Simulation summary

r²SCAN run on ScZr4 (Imma) finished: nearest neighbours (Zr–Zr) = 2.86 Å, nearest neighbours (Sc–Zr) = 3.16 Å
r2SCAN+rVV10 run on Ce1 K4 S8 Sm3 (R-3m) finished: electron effective mass = 0.67 m_e